the study of doping limits (r²SCAN, against HSE06's band edges) predicts that orthorhombic Cd2O4C (#62) has a p-type pinning energy relative to the VBM of 0.95 eV.

the study of doping limits (r²SCAN, against HSE06's band edges) gives rhombohedral CdLaAsO (#166) a p-type pinning energy relative to the VBM of -0.70 eV.

the study of doping limits (r²SCAN, against HSE06's band edges) predicts that rhombohedral BiAlB2O6 (#148) has a p-type pinning energy relative to the VBM of 0.92 eV and an n-type dopability limit below the conduction-band minimum (CBM) of 1.94 eV.

the study of doping limits (r²SCAN, against HSE06's band edges) gives monoclinic Sc2MgTe4 (#12) a p-type pinning energy relative to the VBM of 0.26 eV, an n-type dopability limit below the conduction-band minimum (CBM) of 0.10 eV and a lower of the n-type and p-type doping limits of 0.10 eV.

the study of doping limits (r²SCAN+rVV10, against HSE06's band edges) gives tetragonal CaB2C2 (#140) a p-type pinning energy relative to the VBM of -0.26 eV and an n-type dopability limit below the conduction-band minimum (CBM) of -1.98 eV.